First-principles data

Calculations on Sr4PdAu3Zn4 intermetallic (space group Pm) with PET-OMat-S (machine-learned potential) yield a volume of the unit cell (Z = 1) of 288.3 Å³. Calculations on NiAs-type PtSn (space group P63/mmc) with r2SCAN+rVV10 yield a volume of the unit cell (Z = 2) of 80.20 Å³ and a volume per atom of 20.05 Å³. With DFT (LDA), we obtain for AlPt2In intermetallic (space group Cmcm) a conventional cell volume of 270.4 Å³ and a number of formula units Z of 4. Calculations on the tin lead silicide Sn2PbSi (space group P-6m2) with DFT (PBEsol) yield a unit cell volume (8 atoms) of 256.1 Å³. With HSEsol, we obtain for KHgP (space group P63/mmc) a conventional cell volume (6 atoms) of 161.6 Å³. Calculations on CdZnIn4O8 (space group F-43m) with MACE-MPA-0 (machine-learned potential) yield a unit cell volume of 776.1 Å³ and a number of formula units Z of 4. Calculations on Ti3Ag3Pd2 (space group R-3m) with DFT (PBEsol) yield a unit cell volume (hexagonal axes, 24 atoms) of 379.0 Å³. With LAK, we obtain for Cd2 Hg1 S2 Se1 (space group P3m1) a unit cell volume (6 atoms) of 169.4 Å³. With MACE-MPA-0+D3(BJ) (machine-learned potential), we obtain for Ge1 N8 Si4 Zr1 (space group Pm) a volume of the conventional unit cell (14 atoms) of 164.8 Å³. Calculations on LiBe2AlTe4 (space group I-42m) with r2SCAN+rVV10 yield a cell volume (16 atoms) of 409.1 Å³. With r2SCAN+rVV10, we obtain for C5H8N6O (space group P-1) a unit cell volume (Z = 2) of 340.8 Å³ and a volume per atom of 8.520 Å³. With DFT (PBE), we obtain for As1 Ga2 P1 (space group P3m1) a unit-cell volume of 89.76 Å³ and a number of formula units Z of 1. Calculations on RhIrAl4 intermetallic (space group C2/m) with DFT (r2SCAN) yield a cell volume of 167.6 Å³ and a number of formula units Z of 2. Calculations on Ag2CaNI (space group P4/mmm) with DFT (PBE) yield a cell volume V of 103.9 Å³ and a number of formula units Z of 1. Calculations on KV2O4(IO3)3 (space group Ima2) with optB86b-vdW yield a cell volume V of 1114 Å³ and a number of atoms in the cell of 76. Calculations on Ba2Sr8Mg intermetallic (space group C2/m) with DFT (r2SCAN) yield a unit cell volume (22 atoms) of 1190 Å³.